First-principles data

the Ca-Au-Ga compound CaAu<sub>2</sub>Ga<sub>2</sub> in P4/nmm, #129 was studied in r²SCAN, where its modulus of rigidity equals 23.3 GPa, its modulus of elasticity in tension equals 64.1 GPa, its lateral contraction ratio ν equals 0.37, its density equals 9.40 g cm⁻³, its B equals 83.9 GPa and its Ranganathan–Ostoja-Starzewski anisotropy index equals 0.27.
amorphous La–Hf–Ti–O (24.7 at.% La, 8.2 at.% Hf, 4.5 at.% Ti and 62.5 at.% O) was studied in r²SCAN (remark: a learned potential made the glass), where its static relative permittivity equals 24.827.
Tl2SrUSe4 in P2/m was studied in r²SCAN+rVV10, where its energy separation to the next valence band of the same spin equals 0.31 eV.
Within r²SCAN, C<sub>18</sub>H<sub>14</sub>ClN<sub>3</sub>O<sub>3</sub> in P-1, #2 is found to have a bandgap (r2SCAN, SOC not included) of 3.38 eV.
Within r²SCANh, Mg18Zn17SnSe18S18 in P3m1 is found to have a computed bandgap of 1.86 eV.
Within r²SCAN, anatase-type iridium dioxide is found to have a maximum local magnetic moment of 0.08 Bohr magnetons, a net magnetization of 0.06 T and a magnitude of the spin polarization at the Fermi level of 21 %.
The point defect N<sub>Se</sub> in TeSe<sub>5</sub> in C2, #5 (site 4c at 0.11 0.61 0.34) was studied in HSE, where its acceptor ionization energy (0/−) equals 0.58 eV and its (0/−) defect level below the bottom of the conduction band equals 0.80 eV.
Within r²SCAN+U, h-lithium manganese borate is found to have a compression modulus of 103 GPa.
The (100) surface of Tb-Ni-Ga compound Tb<sub>6</sub>Ni<sub>2</sub>Ga in Immm, #71 (no spin) was studied in r²SCAN, where its WF equals 2.87 eV.
Within SCAN+rVV10, the Ca-Pd-In compound Ca<sub>2</sub>Pd<sub>2</sub>In in Immm, #71 (remark: doubtful: it includes the strain energy of another functional's geometry) is found to have a formation energy from the elements of -0.79 eV per atom.
Within HSE06+SOC, electron transport in orthorhombic lanthanum tantalate is found to have a Seebeck coefficient (1e+18 cm⁻³ doping, 600 K) of -710 μV/K, a Seebeck coefficient (1e+19 cm⁻³ doping, 600 K) of -512 μV/K, a Seebeck coefficient (1e+20 cm⁻³ doping, 600 K) of -318 μV/K and a Seebeck coefficient (1e+21 cm⁻³ doping, 600 K) of -144 μV/K.
Within HSE, the point defect N<sub>Se</sub> in SrCaTeSe in R3m, #160 (remark: further charges may be stable) is found to have a (+/0) defect level above the top of the valence band of 0.02 eV, a donor ionization energy (+/0) of 2.40 eV, an acceptor ionization energy (0/−) of 0.64 eV and a (0/−) defect level below the bottom of the conduction band of 1.77 eV.
Within r²SCAN, copper chromium zirconium sulfide (CuCrZrS<sub>4</sub>) in Cm, #8 is found to have a m<sub>h</sub>* at 15° from [10−1] of 1.0 m_e, an effective mass of holes at 22° to the bc-plane normal of 1.5 m_e and a hole mass along the b-axis of 1.8 m_e.
RbSF<sub>5</sub> in Pnma, #62 was studied in r²SCAN, where its rms displacement of Rb along the a axis at 298 K equals 0.214 Å, its root mean square displacement (RMSD) of Rb along the crystallographic b axis at 298 K equals 0.193 Å, its root mean square atomic displacement (Rb, ∥ c, 298 K) equals 0.178 Å, its rms displacement of S along the a axis at 298 K equals 0.170 Å, its root mean square displacement (RMSD) of S along the crystallographic b axis at 298 K equals 0.181 Å and its root mean square atomic displacement (S, ∥ c, 298 K) equals 0.160 Å.
barium hexaboride (BaB<sub>6</sub>) in Pm-3m, #221 was studied in SCAN, where its cell parameter a equals 4.257 Å. Measurements on it find a = 4.271 Å (CaB6 type, 300 K, X-ray diffraction).
TlGeI2Br in I4cm was studied in r²SCAN+rVV10, where its average partial charge on thallium by Bader partitioning equals 0.70 e, its average partial charge on germanium by Bader partitioning equals 0.83 e, its average partial charge on iodine by Bader partitioning equals -0.47 e and its average partial charge on bromine by Bader partitioning equals -0.59 e.
cesium rubidium barium bromide (CsRb<sub>2</sub>Ba<sub>2</sub>Br<sub>7</sub>) in Imm2, #44 was studied in r²SCAN+rVV10, where its m*<sub>DOS</sub> (electrons) equals 0.46 m_e, its conduction band effective density of states N<sub>c</sub> at 300 K equals 7.9e+18 cm⁻³, its energy separation between the two lowest conduction bands equals 0.55 eV, its effective mass (holes) equals 3.5 m_e, its density of states effective mass of holes equals 5.6 m_e and its valence-band effective DOS at 300 K equals 3.3e+20 cm⁻³.
Ba2GaSnP (barium gallium tin phosphide) in P21/m, No. 11 was studied in r²SCAN+rVV10, where its stiffness coefficient c<sub>11</sub> equals 50.6 GPa, its stiffness coefficient c<sub>12</sub> equals 15.9 GPa, its stiffness coefficient c<sub>13</sub> equals 22.1 GPa, its stiffness coefficient c<sub>22</sub> equals 81.4 GPa, its stiffness coefficient c<sub>23</sub> equals 20.0 GPa and its stiffness coefficient c<sub>33</sub> equals 52.8 GPa.
a film of TaAs (001) [I4<sub>1</sub>md] on BP (110) [F-43m] was studied in r²SCAN+rVV10, where its closest atomic contact across the interface equals 2.16 Å.
Within r²SCAN, the V-Al compound VAl<sub>8</sub> in I4/mmm, #139 is found to have an absorption cross section per particle volume (C<sub>abs</sub>/V) for a small sphere immersed in water, 400 to 700 nm of 6.8 μm²/μm³ and an absorption cross section per particle volume (C<sub>abs</sub>/V) for a small sphere immersed in water, 700 to 1350 nm of 2.1 μm²/μm³.
Co(BC<sub>4</sub>N<sub>4</sub>)<sub>2</sub>·2H<sub>2</sub>O in C2, #5 was studied in r²SCAN+rVV10, where its energy above the convex hull equals 466 meV/atom, its atomisation energy per atom equals 5.37 eV per atom and its density equals 1.62 g cm⁻³.
Within r²SCAN, MgHg2CdTe4 in I-4 (temperature: 300) is found to have a largest eigenvalue of κ<sub>lat</sub> (r2SCAN, phonon BTE, T = 300 K) of 0.76 W/(m·K), a mean κ<sub>lat</sub> at 300 K with no phonon–isotope scattering (r2SCAN phonon BTE) of 0.71 W/(m·K), a 4ph scattering rate Γ<sub>4ph</sub> normalised by the total rate for heat-carrying modes at 300 K (BTE with r2SCAN force constants) of 33.6 %, a phonon mean free path at 50% cumulative lattice thermal conductivity at 300 K (BTE, r2SCAN) of 50.7 nm, a κ<sub>L</sub> along a at 300 K (BTE, r2SCAN) of 0.69 W/(m·K) and a κ<sub>ph</sub>(300 K) parallel to b from the Peierls–Boltzmann equation at the r²SCAN level of 0.69 W/(m·K).
Within r²SCAN, the (114) surface of Zr-Pd-Al compound ZrPd<sub>2</sub>Al<sub>5</sub> in I4/mmm, #139 is found to have an E<sub>surf</sub> of 1.52 J m-2.
Within r²SCAN, the Ni-Ir-Cu compound NiIrCu in Cmcm, #63 is found to have a ⟨V<sub>Bader</sub>⟩(Ni) of 10.2 Å3, a ⟨V<sub>Bader</sub>⟩(Ir) of 15.5 Å3 and a ⟨V<sub>Bader</sub>⟩(Cu) of 11.0 Å3.